DFT results

| Formula | Symmetry | Functional | Bulk modulus [GPa] |
|---|---|---|---|
| Al6BP7 | R3m | PBEsol | 91 |
| Ga1 O4 Ta1 | I4$_1$md, #109 | r2SCAN | 233 |
| Bi1 C2 Sb1 Sc4 | P$\bar{6}$m2, #187 | r2SCAN | 101 |
| ordered CuGaTe$_{0.5}$S$_{1.5}$ | C2, #5 | r2SCAN | 75 |